First-principles data

According to r2SCAN+rVV10, barium manganese indium sulfide (Ba2MnInS5) [Cmc21, orthorhombic] has a distance to the next valence band of its spin of 0.00 eV.
At the r2SCAN meta-GGA level, Cu10Fe2Sb4S13 [I-42m] shows a distance to the next valence band of its spin of 0.00 eV.